Calculated properties

We ran DFT-r2SCAN on Mg2IrAl (F-43m) and found that its calculated band gap is 0.0 eV.
When rhombohedral NaZnC₂O₆ (R-3) is calculated with DFT-HSE06, the calculated band gap is 0.0 eV.
We ran DFT-HSE06 on monoclinic LaGeTe₃ (P2₁/c) and found that its calculated band gap is 1.4 eV.
We ran DFT-HSE06 on trigonal Dy₂GeI₂ (P-3m1) (remark: 4f levels left out) and found that its calculated band gap is 0.4 eV.